r²SCAN+rVV10 gives Ag2 Rb2 Se4 Zr1 in C222 a modulus of elasticity in shear of 13 GPa and an elastic modulus of 34 GPa.
r²SCAN+rVV10 predicts that LaZrTe3 in C2/m has a modulus of elasticity in shear of 29.0 GPa, an elastic modulus of 72.5 GPa, a Poisson's ratio of 0.25, a mass density of 6.54 g/cc, a bulk modulus of 48.2 GPa and a universal elastic anisotropy (A_U) of 0.25.
DFT (r2SCAN) predicts that Ga3 Mg3 Pt1 in C2/m has a modulus of elasticity in shear of 28.6 GPa, an elastic modulus of 74.7 GPa, a Poisson's ratio of 0.30, a mass density of 6.25 g/cc, a bulk modulus of 55.0 GPa and a universal elastic anisotropy (A_U) of 4.2.
DFT (r2SCAN) predicts that F13 H4 P1 Sr2 in P4122 has a modulus of elasticity in shear of 16.7 GPa, an elastic modulus of 43.4 GPa, a Poisson's ratio of 0.30, a mass density of 3.12 g/cc, a bulk modulus of 35.6 GPa and a universal elastic anisotropy (A_U) of 0.12.
r²SCAN+rVV10 predicts that Cl4 Cu1 Pd1 in P-1 has a modulus of elasticity in shear of 9.2 GPa, an elastic modulus of 23.9 GPa, a Poisson's ratio of 0.30, a mass density of 3.91 g/cc, a bulk modulus of 16.6 GPa and a universal elastic anisotropy (A_U) of 4.1.
DFT (r2SCAN) predicts that Zr3N in P6322 has a modulus of elasticity in shear of 65.4 GPa and an elastic modulus of 170 GPa.
DFT (r2SCAN) gives Co1 Mn3 V4 in Pmmm a modulus of elasticity in shear of 94.6 GPa, an elastic modulus of 213 GPa, a Poisson's ratio of 0.13, a mass density of 7.01 g/cc, a bulk modulus of 94.2 GPa and a universal elastic anisotropy (A_U) of 0.08.
DFT (r2SCAN) predicts that Al3 Fe1 Zr2 in P63/mmc has a modulus of elasticity in shear of 91.4 GPa, an elastic modulus of 219 GPa, a Poisson's ratio of 0.20, a mass density of 5.20 g/cc, a bulk modulus of 121 GPa and a universal elastic anisotropy (A_U) of 0.01.
r²SCAN+rVV10 predicts that Bi3 Ge1 S6 in Cmc21 has a modulus of elasticity in shear of 14.0 GPa, an elastic modulus of 38.6 GPa, a Poisson's ratio of 0.38, a mass density of 5.92 g/cc, a bulk modulus of 52.8 GPa and a universal elastic anisotropy (A_U) of 0.22.
r²SCAN+U gives Cu2 Na4 O8 Sn1 Ti1 in P-1 a modulus of elasticity in shear of 64 GPa and an elastic modulus of 160 GPa.
DFT (r2SCAN) predicts that Ti2Ta3C4O in R-3m has a modulus of elasticity in shear of 178 GPa and an elastic modulus of 443 GPa.
DFT (r2SCAN) gives Sb2 Sc6 Se1 Te3 in C2/m a modulus of elasticity in shear of 40.0 GPa, an elastic modulus of 101 GPa, a Poisson's ratio of 0.26, a mass density of 5.47 g/cc, a bulk modulus of 69.0 GPa and a universal elastic anisotropy (A_U) of 0.94.